When BaAuZnGe2 (space group I-4m2) is calculated with DFT (r2SCAN), the field gradient Vzz (Ba) is 1.03 ×10²¹ V/m², the field gradient's asymmetry (Ba) is 0.00, the quadrupole coupling size (Ba) is 5.91 MHz, the highest NQR line (Ba) is 2.95 MHz, the field gradient Vzz (Zn) is -2.57 ×10²¹ V/m² and the field gradient's asymmetry (Zn) is 0.00. When PaOBr (space group #166) is calculated with r2SCAN+rVV10, the field gradient Vzz (O) is 1.69 ×10²¹ V/m², the field gradient's asymmetry (O) is 0.05, the quadrupole coupling size (O) is 1.05 MHz, the highest NQR line (O) is 0.315 MHz, the field gradient Vzz (Br) is 3.45 ×10²¹ V/m² and the field gradient's asymmetry (Br) is 0.07. We ran r2SCAN+rVV10 on Cs₂LiAs (space group #63) and found that its field gradient Vzz (Cs) is -7.29 ×10²¹ V/m², its field gradient's asymmetry (Cs) is 0.43, its quadrupole coupling size (Cs) is 0.604 MHz, its highest NQR line (Cs) is 0.127 MHz, its field gradient Vzz (Li) is -0.45 ×10²¹ V/m² and its field gradient's asymmetry (Li) is 0.08. We ran DFT (r2SCAN) on Mg₂InVN₄ (space group #31) and found that its field gradient Vzz (Mg) is 0.50 ×10²¹ V/m², its field gradient's asymmetry (Mg) is 0.98, its quadrupole coupling size (Mg) is 2.42 MHz, its highest NQR line (Mg) is 0.642 MHz, its field gradient Vzz (In) is -3.43 ×10²¹ V/m² and its field gradient's asymmetry (In) is 0.91. When AgCu₂TaS₄ (space group #121) is calculated with DFT (r2SCAN), the field gradient Vzz (Ta) is -12.3 ×10²¹ V/m², the field gradient's asymmetry (Ta) is 0.00, the quadrupole coupling size (Ta) is 942 MHz, the highest NQR line (Ta) is 202 MHz, the field gradient Vzz (S) is -1.49 ×10²¹ V/m² and the field gradient's asymmetry (S) is 0.57. We ran DFT (r2SCAN) on Sc₅Mg₂Rh₂Pd (space group #127) and found that its field gradient Vzz (Mg) is -0.51 ×10²¹ V/m², its field gradient's asymmetry (Mg) is 0.02, its quadrupole coupling size (Mg) is 2.48 MHz, its highest NQR line (Mg) is 0.743 MHz, its field gradient Vzz (Rh) is -7.31 ×10²¹ V/m² and its field gradient's asymmetry (Rh) is 0.70. We ran r2SCAN+rVV10 on C₇H₇LiO₄ (space group #14) and found that its field gradient Vzz (Li) is 0.073 ×10²¹ V/m², its field gradient's asymmetry (Li) is 0.67, its quadrupole coupling size (Li) is 0.070 MHz and its highest NQR line (Li) is 0.038 MHz. When Ra2HfSe2S2 (space group I4/mmm) is calculated with r2SCAN+rVV10, the field gradient Vzz (Ra) is -1.24 ×10²¹ V/m², the field gradient's asymmetry (Ra) is 0.00, the field gradient Vzz (Hf) is 2.92 ×10²¹ V/m², the field gradient's asymmetry (Hf) is 0.00, the quadrupole coupling size (Hf) is 238 MHz and the highest NQR line (Hf) is 50.9 MHz. When CdH₁₀C₈O₁₂ (space group #2) is calculated with r2SCAN+rVV10, the field gradient Vzz (Cd) is -7.06 ×10²¹ V/m² and the field gradient's asymmetry (Cd) is 0.93. When Y2CuGa2 (space group P4/mbm) is calculated with DFT (r2SCAN), the field gradient Vzz (Ga) is -9.19 ×10²¹ V/m², the field gradient's asymmetry (Ga) is 0.16, the quadrupole coupling size (Ga) is 38.0 MHz and the highest NQR line (Ga) is 19.1 MHz. When Th3P4-type Gd₃S₄ is calculated with DFT (r2SCAN), the field gradient Vzz (Gd) is 10.5 ×10²¹ V/m², the field gradient's asymmetry (Gd) is 0.09, the quadrupole coupling size (Gd) is 322 MHz, the highest NQR line (Gd) is 161 MHz, the field gradient Vzz (S) is 1.59 ×10²¹ V/m² and the field gradient's asymmetry (S) is 0.02. We ran r2SCAN+rVV10 on Na₂TlYBr₆ (space group #146) and found that its field gradient Vzz (Tl) is 5.34 ×10²¹ V/m², its field gradient's asymmetry (Tl) is 0.00, its field gradient Vzz (Y) is -0.35 ×10²¹ V/m² and its field gradient's asymmetry (Y) is 0.00. When NaSrCeBr₆ (space group #163) is calculated with r2SCAN+U, the field gradient Vzz (Na) is 0.017 ×10²¹ V/m², the field gradient's asymmetry (Na) is 0.00, the quadrupole coupling size (Na) is 0.044 MHz, the highest NQR line (Na) is 0.022 MHz, the field gradient Vzz (Sr) is 0.44 ×10²¹ V/m² and the field gradient's asymmetry (Sr) is 0.00. When C₆H₇N₃OS (space group #2) is calculated with r2SCAN+rVV10, the field gradient Vzz (O) is -13.6 ×10²¹ V/m², the field gradient's asymmetry (O) is 0.58, the quadrupole coupling size (O) is 8.44 MHz, the highest NQR line (O) is 2.39 MHz, the field gradient Vzz (S) is 20.3 ×10²¹ V/m² and the field gradient's asymmetry (S) is 0.73. When Zr₄Nb₂Al₃C₃ (space group #15) is calculated with DFT (r2SCAN), the field gradient Vzz (Nb) is 3.34 ×10²¹ V/m², the field gradient's asymmetry (Nb) is 0.38, the quadrupole coupling size (Nb) is 25.8 MHz and the highest NQR line (Nb) is 4.25 MHz. We ran DFT (r2SCAN) on K₄Na₂Si₆O₁₅ (space group #15) and found that its field gradient Vzz (Na) is 1.57 ×10²¹ V/m², its field gradient's asymmetry (Na) is 0.38, its quadrupole coupling size (Na) is 3.95 MHz and its highest NQR line (Na) is 2.02 MHz. When TmNiAl2 (space group Cmcm) is calculated with DFT (r2SCAN), the field gradient Vzz (Ni) is 2.84 ×10²¹ V/m², the field gradient's asymmetry (Ni) is 0.20, the quadrupole coupling size (Ni) is 11.1 MHz, the highest NQR line (Ni) is 5.59 MHz, the field gradient Vzz (Al) is 2.09 ×10²¹ V/m² and the field gradient's asymmetry (Al) is 0.16. We ran r2SCAN+rVV10 on Tl₂SrInCl₅ (space group #36) and found that its field gradient Vzz (Sr) is 2.89 ×10²¹ V/m², its field gradient's asymmetry (Sr) is 0.39, its quadrupole coupling size (Sr) is 21.3 MHz, its highest NQR line (Sr) is 3.51 MHz, its field gradient Vzz (In) is -4.91 ×10²¹ V/m² and its field gradient's asymmetry (In) is 0.80. When YPdCu (space group #63) is calculated with DFT (r2SCAN), the field gradient Vzz (Y) is -3.81 ×10²¹ V/m², the field gradient's asymmetry (Y) is 0.92, the field gradient Vzz (Pd) is 7.41 ×10²¹ V/m², the field gradient's asymmetry (Pd) is 0.61, the quadrupole coupling size (Pd) is 118 MHz and the highest NQR line (Pd) is 33.3 MHz. When AgCu₂MnS₄ (space group #121) is calculated with DFT (r2SCAN), the field gradient Vzz (Mn) is -2.02 ×10²¹ V/m², the field gradient's asymmetry (Mn) is 0.00, the quadrupole coupling size (Mn) is 16.1 MHz, the highest NQR line (Mn) is 4.83 MHz, the field gradient Vzz (S) is 1.47 ×10²¹ V/m² and the field gradient's asymmetry (S) is 0.30. We ran r2SCAN+rVV10 on AgInGa₂Br₈ (space group #147) and found that its field gradient Vzz (Ag) is -1.43 ×10²¹ V/m², its field gradient's asymmetry (Ag) is 0.00, its field gradient Vzz (In) is -0.115 ×10²¹ V/m², its field gradient's asymmetry (In) is 0.00, its quadrupole coupling size (In) is 2.16 MHz and its highest NQR line (In) is 0.359 MHz. When MnSnVF₆ (space group #163) is calculated with r2SCAN+U, the field gradient Vzz (V) is 0.44 ×10²¹ V/m², the field gradient's asymmetry (V) is 0.00, the quadrupole coupling size (V) is 0.559 MHz, the highest NQR line (V) is 0.120 MHz, the field gradient Vzz (F) is -5.44 ×10²¹ V/m² and the field gradient's asymmetry (F) is 0.36. When Na₂MgS₂ (space group #72) is calculated with DFT (r2SCAN), the field gradient Vzz (Na) is -1.17 ×10²¹ V/m², the field gradient's asymmetry (Na) is 0.78, the quadrupole coupling size (Na) is 2.93 MHz, the highest NQR line (Na) is 1.61 MHz, the field gradient Vzz (Mg) is 1.10 ×10²¹ V/m² and the field gradient's asymmetry (Mg) is 0.12. When CaYPd₄Al₂ (space group #187) is calculated with DFT (r2SCAN), the field gradient Vzz (Ca) is -2.80 ×10²¹ V/m², the field gradient's asymmetry (Ca) is 0.00, the quadrupole coupling size (Ca) is 2.77 MHz, the highest NQR line (Ca) is 0.593 MHz, the field gradient Vzz (Y) is -5.96 ×10²¹ V/m² and the field gradient's asymmetry (Y) is 0.00. We ran DFT (r2SCAN) on Ba₄PtRe₂O₁₂ (space group #12) and found that its field gradient Vzz (Re) is -24.1 ×10²¹ V/m², its field gradient's asymmetry (Re) is 0.00, its quadrupole coupling size (Re) is 1130 MHz and its highest NQR line (Re) is 339 MHz. We ran r2SCAN+rVV10 on TlCuZrTe₂S (space group #63) and found that its field gradient Vzz (S) is 3.20 ×10²¹ V/m², its field gradient's asymmetry (S) is 0.06, its quadrupole coupling size (S) is 5.37 MHz and its highest NQR line (S) is 2.69 MHz. We ran DFT (r2SCAN) on MgHf₂C (space group #194) and found that its field gradient Vzz (Mg) is -2.62 ×10²¹ V/m², its field gradient's asymmetry (Mg) is 0.00, its quadrupole coupling size (Mg) is 12.6 MHz, its highest NQR line (Mg) is 3.78 MHz, its field gradient Vzz (Hf) is 14.2 ×10²¹ V/m² and its field gradient's asymmetry (Hf) is 0.00. We ran DFT (r2SCAN) on YSc₃ (space group #59) and found that its field gradient Vzz (Y) is -0.52 ×10²¹ V/m² and its field gradient's asymmetry (Y) is 0.90. We ran DFT (r2SCAN) on Ba(OH)F (space group #31) and found that its field gradient Vzz (Ba) is 8.91 ×10²¹ V/m², its field gradient's asymmetry (Ba) is 0.88, its quadrupole coupling size (Ba) is 50.8 MHz, its highest NQR line (Ba) is 28.5 MHz, its field gradient Vzz (O) is 12.1 ×10²¹ V/m² and its field gradient's asymmetry (O) is 0.03. We ran DFT (r2SCAN) on La2MnRh3Sb4 (space group P-4m2) and found that its field gradient Vzz (La) is 2.19 ×10²¹ V/m², its field gradient's asymmetry (La) is 0.71, its quadrupole coupling size (La) is 10.9 MHz, its highest NQR line (La) is 2.21 MHz, its field gradient Vzz (Mn) is -0.21 ×10²¹ V/m² and its field gradient's asymmetry (Mn) is 0.00. We ran r2SCAN+rVV10 on caesium selenocyanate (space group #62) and found that its field gradient Vzz (Cs) is -3.22 ×10²¹ V/m², its field gradient's asymmetry (Cs) is 0.06, its quadrupole coupling size (Cs) is 0.267 MHz, its highest NQR line (Cs) is 0.057 MHz, its field gradient Vzz (C) is -3.43 ×10²¹ V/m² and its field gradient's asymmetry (C) is 0.02. We ran DFT (r2SCAN) on 2H-silver aluminum oxide and found that its field gradient Vzz (O) is 3.90 ×10²¹ V/m², its field gradient's asymmetry (O) is 0.00, its quadrupole coupling size (O) is 2.41 MHz and its highest NQR line (O) is 0.724 MHz.